Calculated properties

monoclinic CuNbO₃ [C2/m]
functional: r2SCAN+U
E_form: -2.25 eV atom⁻¹

baddeleyite-type HfO₂, C_O–Si_Hf
functional: r2SCAN meta-GGA
remark: C_O–Si_Hf(+6) has rearranged away from the named sites; C_O–Si_Hf(+6) may not be converged; the host may rearrange around C_O(+6); C_O(+6) may not be converged
binding energy ((C_O–Si_Hf) (q = +6) formed from C_O (q = +6) + Si_Hf (q = 0), isolated defects minus complex): 2.51 eV

tetragonal Rb₂BaNp₂O₇ [I4/mmm]
functional: r2SCAN shifted to the HSE06 gap
refractive index in the long-wavelength limit: 1.96
electronic dielectric constant: 3.83
index of refraction n for 589 nm light: 2.02
zero-frequency electronic birefringence Δn(0): 0.039
double refraction for 589 nm light: 0.033
photon energy at which the direct absorption coefficient reaches 1 μm⁻¹: 3.00 eV

tetragonal Sr₂Ir₃PdSb₄ [P-4m2]
functional: r2SCAN meta-GGA
shortest Ir–Sb bond length: 2.61 Å
shortest Pd–Sb bond length: 2.68 Å
shortest Sr–Ir bond length: 3.48 Å

Fe6IrRh2Au3 [C2/m]
functional: HSE06 hybrid DFT
calculated band-gap energy: 0.00 eV

rhombohedral CsGeCl₃
functional: B3PW91
cell volume per atom: 34.7 Å^3/atom

tetragonal ZnAl₂GeN₄ [I-42m], C_N
functional: DD-RSH-CAM
ε(+3/+2) − Ev: 0.29 eV
Ec − ε(+3/+2): 4.59 eV
ε(+2/0) − Ev: 0.94 eV
Ec − ε(+2/0): 3.94 eV
ε(0/-1) − Ev: 2.31 eV
Ec − ε(0/-1): 2.57 eV

orthorhombic VW₃ [Immm], -1.6% (010) biaxial strain
functional: SevenNet-l3i5 (machine-learned potential)
cell volume per atom: 15.3 Å^3/atom

monoclinic Mg₂VNi₃Bi₃ [Cc]
functional: r2SCAN meta-GGA
electron DOS mass mde: 5.4 m_0
electron effective density of states (Nc) at 300 K: 3.2e+20 cm⁻³
gap to the next-higher conduction band in the same spin channel: 0.01 eV
effective mass of holes: 1.0 m_0
hole DOS mass mdh: 1.7 m_0
valence band effective density of states Nv at 300 K: 5.3e+19 cm⁻³

orthorhombic Mg₂HfO₄ [Imma]
functional: DFT (PBEsol)
softest optical mode frequency at q = 0 (negative if unstable): 77.28 1/cm
mean high-frequency relative permittivity: 3.626
long-wavelength refractive index n∞ averaged over polarisation directions: 1.904

monoclinic Ni₃P₂ [C2/m]
functional: r2SCAN meta-GGA
single-crystal elastic constant C44: 63.3 GPa
single-crystal elastic constant C55: 78.2 GPa
single-crystal elastic constant C66: 91.7 GPa
single-crystal elastic constant C15: -48.3 GPa
single-crystal elastic constant C25: -8.1 GPa
single-crystal elastic constant C35: -34.8 GPa

RbPaTiO5 [C2/c]
functional: r2SCAN meta-GGA
E_form: -3.32 eV atom⁻¹

CdSiP2 [I-42d]
functional: HSE06 hybrid DFT
calculated band-gap energy: 1.98 eV
experiment: band gap = 2.2 eV (chalcopyrite, 298 K)

rhombohedral BiInO₃ [R3c]
functional: r2SCAN meta-GGA
softest optical mode frequency at q = 0 (negative if unstable): 79.43 1/cm
mean phonon thermal conductivity κph at a temperature of 300 K: 4.222 W m-1 K-1
phonon thermal conductivity κph in the plane normal to c at 300 K: 4.104 W m-1 K-1
lattice contribution to the c-axis thermal conductivity at 300 K: 4.458 W m-1 K-1
isotopically pure lattice thermal conductivity κ_pure at 300 K, averaged over x, y and z: 4.223 W m-1 K-1

monoclinic Na₂ZnPt₂O₆ [C2/m]
functional: r2SCAN meta-GGA
electron DOS mass mde: 2.9 m_0
electron effective density of states (Nc) at 300 K: 1.2e+20 cm⁻³
energy difference between the first and second conduction bands: 0.47 eV
effective mass of holes: 4.7 m_0
hole DOS mass mdh: 6.6 m_0
valence band effective density of states Nv at 300 K: 4.3e+20 cm⁻³

cubic ZnPo [F-43m]
functional: r2SCAN+rVV10
K0: 45 GPa

monoclinic Ta₂Se₃ [P2₁/m], -3% (010) biaxial strain
functional: r2SCAN-L
average DOS within approximately ±0.2 eV of the Fermi level: 0.405 states/eV per atom
E(ε) − E(0): 18.59 meV/atom
⟨σ∥⟩ (tension positive): -5.029 GPa

trigonal Cs₂SnO₁₂H₆ [P-3]
functional: HSE06 hybrid DFT
calculated band-gap energy: 4.89 eV

zinc-blende GeSi, Ce substituting for Ge
functional: r2SCAN with HSE06 band edges
reorganization energy for electron capture by the q = 0 defect: 0.21 eV
mean phonon energy Eph for capture of an electron by the 0 charge state: 20 meV
PL band width W(300 K) for electron capture by the 0 state: 0.25 eV

CrVO4 [C2/m]
functional: r2SCAN+U
opposite-spin valence band edge below the VBM: 1.51 eV
width of the fully spin-polarized energy window above the CBM: 0.16 eV

monoclinic Se [C2/m]
functional: r2SCAN+rVV10
K0: 28 GPa
experiment: Se (P3121): bulk modulus = 8.3 GPa (298 K)

Na3Li2Br3Cl2 [I4/mmm]
functional: r2SCAN+rVV10
shortest Li–Cl bond length: 2.34 Å
shortest Na–Cl bond length: 2.80 Å
shortest Na–Br bond length: 2.86 Å

tetragonal Ca₂MgRh₂ [P4/mbm]
functional: r2SCAN meta-GGA
electronic DOS at the Fermi energy: 0.31 per eV per atom

hexagonal RbNiBr₃ [P6₃/mmc]
functional: r2SCAN+U+rVV10
effective mass of conduction electrons within the a–b plane: 4.5 m_0
electron effective mass along the c axis: 21 m_0